Compound  Space group  Method  Computed self-trapped electron level above the VBM (any SOC correction included in the gap) [eV]
SrTiSi2O7  No. 63  derived from HSE06, and from the study of self-trapping (r2SCAN, with the carrier's self-interaction removed), with any spin-orbit correction  3.57
ordered Ge0.125Si0.875O2  No. 71  derived from HSE06, and from the study of self-trapping (r2SCAN, with the carrier's self-interaction removed), with any spin-orbit correction  4.08
Na2HfTeO6  No. 14  derived from HSE06, and from the study of self-trapping (r2SCAN, with the carrier's self-interaction removed), with any spin-orbit correction  2.73